Computed values

Sr2InNbO6 (P21/c)
functional: r²SCAN
vibrational free energy at 50 K: 57 meV/atom
vibrational free energy at 100 K: 55 meV/atom
vibrational free energy at 200 K: 43 meV/atom
vibrational free energy at 298 K: 23 meV/atom
vibrational free energy at 600 K: -75 meV/atom
vibrational free energy at 1000 K: -262 meV/atom

Y4C3 (I-43d)
functional: r²SCAN
vibrational free energy at 50 K: 49 meV/atom
vibrational free energy at 100 K: 46 meV/atom
vibrational free energy at 200 K: 33 meV/atom
vibrational free energy at 298 K: 10 meV/atom
vibrational free energy at 600 K: -98 meV/atom
vibrational free energy at 1000 K: -298 meV/atom

Sr₄HfO₆ (No. 167)
functional: r²SCAN
vibrational free energy at 50 K: 48 meV/atom
vibrational free energy at 100 K: 45 meV/atom
vibrational free energy at 200 K: 32 meV/atom
vibrational free energy at 298 K: 9 meV/atom
vibrational free energy at 600 K: -99 meV/atom
vibrational free energy at 1000 K: -301 meV/atom

Ca₂TeF₂ (No. 139)
functional: r²SCAN
vibrational free energy at 50 K: 36 meV/atom
vibrational free energy at 100 K: 33 meV/atom
vibrational free energy at 200 K: 17 meV/atom
vibrational free energy at 298 K: -10 meV/atom
vibrational free energy at 600 K: -134 meV/atom
vibrational free energy at 1000 K: -357 meV/atom